Computed values

[r²SCAN] hexagonal Mn2CuPSe in P-6m2, hexagonal: net moment = 0.00 μB per formula unit
[r²SCAN] tetragonal Nb3NiSi2 in I4/mcm, tetragonal: net moment = 0.00 μB per formula unit
[r2SCAN+rVV10] triclinic Sn3Ge19Si4 in P1, triclinic: net moment = 0.00 μB per formula unit
[r²SCAN] tetragonal GdRuSi in P4/nmm, tetragonal: net moment = 7.68 μB per formula unit
[PBEsol] Mn3Ag2Cu5 in P4/mmm (remark: another spin order may be lower): net moment = 10.93 μB per formula unit
[PBE] B2 BeCo: net moment = 0.33 μB per formula unit
[r²SCAN] Sr2LaAu3 in Cmmm: net moment = 0.00 μB per formula unit
[r2SCANh] triclinic MoSb2O6 in P-1, triclinic: net moment = 0.00 μB per formula unit